First-principles data

According to r2SCAN, ZnSc5N6 [R3m] (element: Sc) has a mean screening shift of Sc 2p3/2 of 1.48 eV.